Simulation summary

r2SCAN+rVV10 run on strontium silver neptunium chloride (SrAg2NpCl8) (space group No. 2) finished: unit-cell volume = 325.4 Å³, number of formula units Z = 1
DFT (r2SCAN) run on lithium copper fluoride (LiCuF2) (space group No. 166) finished: cell volume (hexagonal axes, 12 atoms) = 124.3 Å³
r2SCAN+rVV10 run on Rb2NbSBr5 (space group No. 107) finished: cell volume (Z = 2) = 560.9 Å³
DFT (PBEsol) run on cadmium mercury telluride (Cd6HgTe7) (space group No. 160) finished: unit-cell volume (hexagonal axes) = 1437 Å³, number of atoms in the cell = 42, volume per atom = 34.21 Å³
PET-MAD-S 1.6+D3(BJ) (machine-learned potential) run on HfNF (space group F-43m) finished: cell volume V (Z = 4) = 134.6 Å³
r2SCANh run on barium silver oxide (Ba2AgO4) (space group No. 139) finished: conventional cell volume = 224.3 Å³, number of atoms in the cell = 14
hybrid DFT (HSE06) run on lanthanum silicide (La4Si3) (space group No. 220) finished: unit-cell volume (Z = 4) = 813.1 Å³
DFT (PBE) run on Sn3GeF8 (space group No. 5) finished: unit-cell volume = 471.9 Å³, number of formula units Z = 2
DFT (r2SCAN) run on Ru-Pt-Ga compound Ru4PtGa5 (space group No. 123) finished: volume of the conventional unit cell = 137.0 Å³, number of formula units Z = 1
DFT (PBEsol) run on Ta-W-Mo compound TaW3Mo4 (space group No. 10) finished: volume of the unit cell = 125.7 Å³, number of atoms in the cell = 8, volume per atom = 15.71 Å³
DFT (r2SCAN) run on beryllium zirconium nitride (Be2ZrN2) (space group No. 194) finished: conventional cell volume (Z = 2) = 86.10 Å³
DFT (PBE) run on molybdenum nickel phosphide (Mo2Ni6P3) (space group No. 59) finished: unit cell volume = 258.1 Å³, number of atoms in the cell = 22
B3LYP run on CuCd(SeO3)2 (space group No. 14) finished: unit cell volume (40 atoms) = 651.6 Å³, volume per atom = 16.29 Å³
SCAN+rVV10 run on Hf3Zr2WSi6C12 (space group No. 157) finished: cell volume = 306.5 Å³, number of formula units Z = 1
hybrid DFT (HSE06) run on Y-Pd-Au-Ag compound YPdAuAg (space group No. 22) finished: unit-cell volume (16 atoms) = 302.3 Å³
PET-OMAD-S (machine-learned potential) run on Ti4AlC2Te (space group No. 187) finished: volume of the conventional unit cell = 113.9 Å³, number of formula units Z = 1
optB86b-vdW run on ScNi4Ga (space group Cmmm) finished: unit cell volume = 157.2 Å³, number of formula units Z = 2
DFT (r2SCAN) run on silver mercury fluoride (AgHgF4) (space group No. 140) finished: cell volume V (24 atoms) = 337.0 Å³
DFT-LDA run on SbAs (space group No. 160) finished: volume of the unit cell (hexagonal axes) = 147.2 Å³, number of atoms in the cell = 6
DFT (r2SCAN) run on tantalum nickel arsenide (TaNiAs) (space group No. 62) finished: unit cell volume (12 atoms) = 168.4 Å³
DFT (r2SCAN) run on KSc2Ti2B6O2 (space group No. 164) finished: unit cell volume (13 atoms) = 134.8 Å³, volume per atom = 10.37 Å³
DFT (r2SCAN) run on Nb-Mo compound Nb7Mo5 (space group No. 123) finished: conventional cell volume = 202.7 Å³, number of atoms in the cell = 12, volume per atom = 16.89 Å³
DFT (PBE) run on magnesium lead zinc sulfide (Mg3Pb3Zn2S8) (space group No. 12) finished: unit cell volume (32 atoms) = 684.4 Å³
DFT (PBE) run on Sr2OI2 (space group No. 72) finished: volume of the conventional unit cell = 658.6 Å³, number of atoms in the cell = 20